Ba1 Ga2 La2 O8 Sn1 (space group P2_1, no. 4) by a learned potential, on a structure that the potential relaxed and DFT didn't → equilibrium volume V0 from ML force field relaxation only (no DFT relaxation) 15.18 Å^3/atom, energy of formation ΔEf from a machine-learned interatomic potential at the geometry optimized with that potential rather than DFT -2.847 eV/atom, ML-potential decomposition energy (negative if stable, structure relaxed by the potential and not by DFT) 61 meV/atom
Mn8Pd15BeGe8 (manganese palladium beryllium germanide) (space group F-43m, no. 216) by a learned potential, on a structure that the potential relaxed and DFT didn't → equilibrium volume V0 from ML force field relaxation only (no DFT relaxation) 14.44 Å^3/atom, energy of formation ΔEf from a machine-learned interatomic potential at the geometry optimized with that potential rather than DFT -0.427 eV/atom, ML-potential decomposition energy (negative if stable, structure relaxed by the potential and not by DFT) 70 meV/atom
Ge1 K2 Mg2 S2 Sb1 (space group P-4m2, no. 115) by a learned potential, on a structure that the potential relaxed and DFT didn't → equilibrium volume V0 from ML force field relaxation only (no DFT relaxation) 28.67 Å^3/atom, energy of formation ΔEf from a machine-learned interatomic potential at the geometry optimized with that potential rather than DFT -0.711 eV/atom, ML-potential decomposition energy (negative if stable, structure relaxed by the potential and not by DFT) 397 meV/atom
B1 N1 Zr1 (space group Cmcm, no. 63) by a learned potential, on a structure that the potential relaxed and DFT didn't → equilibrium volume V0 from ML force field relaxation only (no DFT relaxation) 9.88 Å^3/atom, energy of formation ΔEf from a machine-learned interatomic potential at the geometry optimized with that potential rather than DFT -1.329 eV/atom, ML-potential decomposition energy (negative if stable, structure relaxed by the potential and not by DFT) 176 meV/atom
Ge1 N2 Sr3 (space group P4/mbm, no. 127) by a learned potential, on a structure that the potential relaxed and DFT didn't → equilibrium volume V0 from ML force field relaxation only (no DFT relaxation) 21.61 Å^3/atom, energy of formation ΔEf from a machine-learned interatomic potential at the geometry optimized with that potential rather than DFT -0.661 eV/atom, ML-potential decomposition energy (negative if stable, structure relaxed by the potential and not by DFT) 51 meV/atom